First-principles data

Calculations on C11H20Cl3GaN2 (P-1) with r2SCAN+rVV10 yield an electron effective mass me* (18° off the b-axis) of 4.1 m₀, an electron mass in a direction 10° away from the perpendicular to the b–c plane of 7.4 m₀ and a conduction-band effective mass at 13° from the c axis of 12 m₀. Calculations on Li3IrH4 (Cmcm) with r2SCAN yield an electron effective mass along [100] of 0.055 m₀, a me* along b of 0.83 m₀ and an electron m* (∥ c) of 1.2 m₀. With r2SCAN, we obtain for Sr2AgCuF8 (strontium silver copper fluoride) (P-1) a [1−10]-direction electron mass of 8.3 m₀. With r2SCAN, we obtain for SiBPN4 (R3) an in-plane (ab) electron effective mass of 2.1 m₀ and an electron m* (∥ c) of 1.4 m₀. With r2SCAN, we obtain for KAsTeO6 (P312) an in-plane (ab) electron effective mass of 0.45 m₀ and an electron m* (∥ c) of 1.1 m₀. With r2SCAN, we obtain for Li12UN6 (R-3) an in-plane (ab) electron effective mass of 7.4 m₀ and an electron m* (∥ c) of 2.7 m₀. With r2SCAN, we obtain for layered perovskite BaLa4Ti4O15 an in-plane (ab) electron effective mass of 1.9 m₀. With r2SCAN+U+rVV10, we obtain for PbVBr4 (lead vanadium bromide) (C2/m) an electron m* (∥ c) of 0.94 m₀, a me* along b of 0.99 m₀ and an electron effective mass perpendicular to the bc plane of 7.3 m₀. Calculations on Ba2NpMoO6 (barium neptunium molybdenum oxide) (C2/m) with r2SCAN+U yield an electron effective mass perpendicular to the bc plane of 3.7 m₀, a me* along b of 4.4 m₀ and an electron m* (∥ c) of 5.0 m₀. Calculations on CaMnSe2 (calcium manganese selenide) (R-3m) with r2SCAN yield an in-plane (ab) electron effective mass of 0.72 m₀ and an electron m* (∥ c) of 0.68 m₀. With r2SCAN+rVV10, we obtain for (H3O)C2O2Cl3·5H2O (P-1) an electron effective mass me* at 15° from the (001) normal of 20 m₀. With r2SCAN+rVV10, we obtain for Cs2BiGaBr6 (cesium bismuth gallium bromide) (I4/m) an in-plane (ab) electron effective mass of 0.84 m₀ and an electron m* (∥ c) of 0.089 m₀. With r2SCAN, we obtain for Ra4ScWReO12 (R3m) an in-plane (ab) electron effective mass of 1.5 m₀. With r2SCAN+U+rVV10, we obtain for Cs2MoBrCl6 (P-1) an electron mass 4° off the [011] direction of 1.5 m₀, an electron mass in a direction 22° away from the perpendicular to the b–c plane of 8.3 m₀ and an electron mass 3° off the [1−11] direction of 13 m₀. With r2SCAN, we obtain for MgB2H6 (P1) an electron mass 12° off the [11−1] direction of 1.5 m₀, an electron mass 6° off the [1−10] direction of 2.4 m₀ and an electron mass 22° off the [101] direction of 3.3 m₀. With r2SCAN, we obtain for FeAsP (Pmn21) an electron m* (∥ c) of 0.96 m₀, an electron effective mass along [100] of 1.0 m₀ and a me* along b of 2.7 m₀. Calculations on ErMoO4F (P21/c) with r2SCAN yield an electron effective mass along [100] of 2.5 m₀, an out-of-plane (⊥ ab) electron effective mass m* of 3.3 m₀ and a me* along b of 18 m₀. With r2SCAN+U, we obtain for AcBiCr2O6 (R3) an in-plane (ab) electron effective mass of 0.70 m₀ and an electron m* (∥ c) of 0.30 m₀. With r2SCAN+rVV10, we obtain for K2Au2PaTe4 (potassium gold protactinium telluride) (C2/m) a me* along b of 3.4 m₀, a conduction-band effective mass at 3° from the c axis of 24 m₀ and an electron mass in a direction 3° away from the perpendicular to the b–c plane of 46 m₀. With r2SCAN, we obtain for YBO3 (Ama2) a me* along b of 0.44 m₀, an electron m* (∥ c) of 0.67 m₀ and an electron effective mass along [100] of 0.88 m₀. Calculations on CuRhGeS4 (Imma) with r2SCAN yield an electron effective mass along [100] of 0.38 m₀, an electron m* (∥ c) of 0.40 m₀ and a me* along b of 0.63 m₀. With r2SCAN, we obtain for β-Cu5O2(SeO3)2Cl2 a me* along b of 11 m₀ and a conduction-band effective mass at 5° from the c axis of 12 m₀. Calculations on C8H2O3Cl2 (C2/c) with r2SCAN+rVV10 yield a conduction-band effective mass at 6° from the c axis of 4.6 m₀, an electron mass in a direction 6° away from the perpendicular to the b–c plane of 7.7 m₀ and a me* along b of 13 m₀. Calculations on C6H24F6N2O2Sn (C2/m) with r2SCAN+rVV10 yield a me* along b of 0.93 m₀, an electron effective mass me* at 26° from the (001) normal of 1.1 m₀ and an electron mass 6° off the [10−1] direction of 1.4 m₀. Calculations on the Cs-K-Ga compound CsK2Ga9 (I-4m2) with r2SCAN yield an in-plane (ab) electron effective mass of 0.51 m₀ and an electron m* (∥ c) of 0.44 m₀. With r2SCAN+rVV10, we obtain for AgCuInGaTe4 (I-4) an in-plane (ab) electron effective mass of 0.078 m₀ and an electron m* (∥ c) of 0.077 m₀. Calculations on KScTeSe (R3m) with r2SCAN+rVV10 yield an in-plane (ab) electron effective mass of 0.59 m₀ and an electron m* (∥ c) of 1.2 m₀. Calculations on orthorhombic CuGeO3 with r2SCAN+rVV10 yield a me* along b of 1.4 m₀, an electron m* (∥ c) of 16 m₀ and an electron effective mass along [100] of 30 m₀. With r2SCAN, we obtain for Rb4SiO4 (P-1) an electron mass in a direction 13° away from the perpendicular to the b–c plane of 0.45 m₀, an electron effective mass me* (12° off the b-axis) of 0.47 m₀ and an electron effective mass me* at 9° from the (001) normal of 0.48 m₀. With r2SCAN+rVV10, we obtain for C3H5N9O3 (P21) a me* along b of 3.1 m₀. Calculations on RbTlS5 (rubidium thallium sulfide) (Cm) with r2SCAN+rVV10 yield an electron mass in a direction 8° away from the perpendicular to the b–c plane of 0.50 m₀, a conduction-band effective mass at 8° from the c axis of 2.2 m₀ and a me* along b of 5.0 m₀. Calculations on BaGe2O5 (Cmce) with r2SCAN yield a me* along b of 0.28 m₀, an electron effective mass along [100] of 0.29 m₀ and an electron m* (∥ c) of 0.47 m₀.